| Formula | Space group | System | Method | Remark | Result |
|---|---|---|---|---|---|
| Ti₂N₂O | I4/mmm | - | GGA-PBEsol | doubtful | mean electronic dielectric constant ε∞ 9.440; κph ∥ c at 300 K 21.60 W/(m·K); directionally averaged long-wavelength refractive index 3.072 |
| monolayer PbI₂ contacted by Ti (101̄0) | - | - | r2SCAN+rVV10 | the sheet didn't stay whole | unrelaxed work of adhesion 2.25 J/m2; interfacial spacing 2.27 angstrom; contact work function 3.95 eV; vacuum level with the sheet relative to that without it 0.417 eV |
| ThPtIn (101̄0) | P6̄2m | 19.5 Å film | PET-OMat-S (machine-learned potential) | - | surface energy γ 1.24 J/m2 |
| Fe₂Rh₃Al | P3̄m1 | - | r²SCAN | - | K0 213 GPa |
| CaFeP₂O₇ | P1̄ | - | r2SCAN+U and HSE06 | - | static dielectric constant 9.3 |
| monoclinic Gd₂W₃O₁₂ | - | at 300 K | r²SCAN | - | a-axis lattice thermal conductivity 2.0 W/(m·K); lattice thermal conductivity along the b axis 1.9 W/(m·K); c-axis lattice thermal conductivity 1.8 W/(m·K) |
| NbVPd₂ | P4/mmm | - | r²SCAN | metallic, and in good metals electrons carry most of the heat | B/G 2.20; longitudinal sound velocity 5.43 km/s; S-wave velocity VS 2.89 km/s; average sound velocity 3.23 km/s; TD 387 K; minimum lattice thermal conductivity 1.0 W/(m·K) |
| ordered LiTa₀.₂₅Nb₀.₇₅O₃ | R3 | antisite Li on the Ta sublattice (Li_Ta) | r2SCAN with HSE06 band edges | - | number of unpaired electrons in the +1 charge state 1; number of unpaired electrons in the 0 charge state 0.00; number of unpaired electrons in the -4 charge state 0.00 |
| Li₂PuSnBr₈ | P1̄ | - | r2SCAN+rVV10 | - | energy offset ΔE to the next same-spin valence band 0.11 eV |
| amorphous Si₁₂.₃Ge₈.₆W₇.₄Ti₂.₅O₆₉.₁ | - | - | r2SCAN+rVV10 | a learned potential made the glass | clamped-ion relative permittivity 2.68; relative permittivity εr (static) 6.33 |
| Sr10O(PO4)6 | P3 | - | HSE | - | net spin moment 0.00 Bohr magnetons per atom |
| Ba4AsPO | Cmcm | holes | r2SCAN with spin–orbit coupling | The undoped crystal's own electrons and holes change the coefficient by 10 μV/K or more up to 10¹⁸ per cm³ at 900 K, and the second set's often at heavier doping and lower temperature too. Those values hang on the gap, and on giving electrons and holes the same relaxation time. r2SCAN usually makes a gap too narrow. HSE06 gives these bands a gap of 1.19 eV | Seebeck coefficient (1e+18 cm⁻³ doping, 300 K) 424 uV/K; Seebeck coefficient (1e+19 cm⁻³ doping, 300 K) 240 uV/K; Seebeck coefficient (1e+20 cm⁻³ doping, 300 K) 130 uV/K; Seebeck coefficient (1e+21 cm⁻³ doping, 300 K) 70 uV/K |
| TiPt₂Ga₂ | Pmmn | - | r²SCAN | - | imaginary part of the interband dielectric function at 3 eV 16; imaginary part of the interband dielectric function at 5 eV 9.8 |
| Ba₂PtAu₃ | Pmm2 | - | r²SCAN | - | volume-specific absorption cross-section σ_abs/V of a small sphere in H₂O (400–700 nm) 15 μm²/μm³; volume-specific absorption cross-section σ_abs/V of a small sphere in H₂O (700–1350 nm) 8.0 μm²/μm³ |
| HfPtAu₂ | Pmmn | - | r²SCAN | - | CIE 1976 lightness 74; color coordinate a* -1; b* coordinate in CIELAB colour space -2; chroma in the CIE L*a*b* colour space 2 |
| IrPdGe₂ | Pmn2₁ | - | r²SCAN | - | volume-specific absorption cross-section σ_abs/V of a small sphere in H₂O (400–700 nm) 10 μm²/μm³; volume-specific absorption cross-section σ_abs/V of a small sphere in H₂O (700–1350 nm) 3.5 μm²/μm³ |
| Cm₄VO₄Se₄ | C2/m | - | r²SCAN | - | energy offset ΔE to the next same-spin valence band 0.00 eV |
| Rb4BaMn3F12 | Im-3m | - | r2SCAN+U | - | net spin moment 0.00 Bohr magnetons per atom |
| Ti₅Co₄Al | P4/mmm | - | r²SCAN | metallic, and in good metals electrons carry most of the heat | B/G 1.84; longitudinal sound velocity 6.57 km/s; S-wave velocity VS 3.69 km/s; average sound velocity 4.10 km/s; TD 508 K; minimum lattice thermal conductivity 1.3 W/(m·K) |
| Sb₂Te₃ (201̄) | C2/m | top layer Te, then Sb | r2SCAN+rVV10 | - | surface energy γ 0.24 J/m2 |
| C₁₂H₁₀Cl₂N₂O₂ | P1̄ | - | r2SCAN+rVV10 | - | hole effective mass mh* at 9° from [010] 2.9 m_e; hole effective mass mh* at 27° from the (100) normal 13 m_e; hole mass mh at 14 degrees from [101̄] 33 m_e |
| SrPdF₆ | R3̄ | n-type carriers | HSE06 with spin–orbit coupling | The electrons are so heavy that they may hop rather than move in bands, which the calculation assumes | Seebeck coefficient (1e+18 cm⁻³ doping, 300 K) -769 uV/K; Seebeck coefficient (1e+19 cm⁻³ doping, 300 K) -571 uV/K; Seebeck coefficient (1e+20 cm⁻³ doping, 300 K) -374 uV/K; Seebeck coefficient (1e+21 cm⁻³ doping, 300 K) -184 uV/K |
| α-O | C2/m | started as C2/c | OFR2 | - | highest spin magnetic moment among all atomic sites 0.809 μB |
| PrCuAl₃ | I4mm | - | r²SCAN | - | volume-specific absorption cross-section σ_abs/V of a small sphere in H₂O (400–700 nm) 12 μm²/μm³; volume-specific absorption cross-section σ_abs/V of a small sphere in H₂O (700–1350 nm) 4.6 μm²/μm³ |
| CaSc₃ | P6̄m2 | - | r²SCAN | - | avg. Bader charge (Ca) 0.92 e |
| AlGeTe₃ | P3̄1m | n-type carriers | HSE06 with spin–orbit coupling | - | Seebeck coefficient (1e+18 cm⁻³ doping, 600 K) -642 uV/K; Seebeck coefficient (1e+19 cm⁻³ doping, 600 K) -447 uV/K; Seebeck coefficient (1e+20 cm⁻³ doping, 600 K) -265 uV/K; Seebeck coefficient (1e+21 cm⁻³ doping, 600 K) -104 uV/K |
| Y3AsTe2 | P-3m1 | - | GGA-PBEsol | - | K0 72 GPa |
| SrB2S4 | P21/c | B vacancy, site 4e at 0.47 0.58 0.57 | r2SCAN with HSE06 band edges | further charges may be stable | (−/+) transition level above the valence band 1.19 eV; (−/+) transition level below the conduction band 2.64 eV; (3−/2−) triple acceptor level above the valence band 2.37 eV; (3−/2−) triple acceptor level below the conduction band 1.46 eV |
| MoAs₂ | C2/m | started as C2 | HSE | - | N(E) within ~0.2 eV of EF 0.207 states/eV per atom |
| NbZr electrode on a-HfO₂ | - | - | r2SCAN with HSE06 band edges | a learned potential made the glass; doubtful | barrier height ΦBp 4.20 eV |
| C4H14Cl2N2OV | C2/c | - | r2SCAN+rVV10 | - | hole eff. mass (c direction) 4.1 m_e; hole effective mass along a* 26 m_e |
| Ca₃Al₃N₅ | P1̄ | - | r2SCAN shifted to the HSE06 gap | - | static index of refraction (electronic only) 2.13; ε∞ 4.55; refractive index n (λ = 589 nm) 2.20; static electronic birefringence 0.033; Δn(589 nm) 0.041; Abbe no. 22 |